DFT results

tetragonal Au₃Al (P4/mmm, no. 123) was studied in r²SCAN, where its density equals 15.26 g/cc, its mean nearest-neighbor separation equals 2.859 Å, its a-axis length equals 4.044 Å, its lattice parameter c equals 4.113 Å and its mean Au-site bond distance (CN = 12) equals 2.876 Å.
Within r²SCAN, tetragonal Cu₂SeTe (I-42d, no. 122) is found to have a density of 6.180 g/cc, a mean nearest-neighbor separation of 2.401 Å, an a-axis length of 5.649 Å, a lattice parameter c of 11.24 Å and a mean separation ⟨d⟩ between copper and its 4 closest neighbors of 2.445 Å.